Simulation summary

Crystal; Case; measured; Method; Theoretical cell absorber E_g [eV]
B3 BeTe; light: sun, lifetime: 1, gap: HSE06, bands: semilocal; band gap 2.8 eV (indirect); HSE06, with r2SCAN's spin-orbit correction; 2.24